Calculated properties

monoclinic Fr$_{2}$Au$_{6}$Se$_{3}$S (space group Cm, no. 8)
functional: optPBE-vdW
conventional cell volume: 782.2 Å³
number of atoms in the cell: 24
volume per atom: 32.59 Å³